r²SCAN run on Ca5SiO12P2 [P212121, No. 19] finished: E above hull = 0.0 meV/atom, cohesive energy per atom = 6.02 eV per atom, density ρ = 3.07 g/cm³; vs lab value: Ca5SiO12P2 (silicocarnotite, Pnma): density = 3.084 g/cm³